Simulation summary

MgBePb2P4 in I-4, no. 82 / PET-OMAD-S (machine-learned potential) / conventional cell volume 370.7 Å³ / number of atoms in the cell 16
Cs2MgZnCl6 in R-3m / r2SCAN+rVV10 / volume of the conventional unit cell (hexagonal axes) 1560 Å³ / number of formula units Z 6
beta-diniobium carbide / MACE-MPA-0 (machine-learned potential) / unit cell volume 127.8 Å³ / number of formula units Z 3 / volume per atom 14.20 Å³
TiCoNiSi6 in I4mm, no. 107 / LDA / cell volume V (Z = 2) 244.5 Å³ / volume per atom 13.58 Å³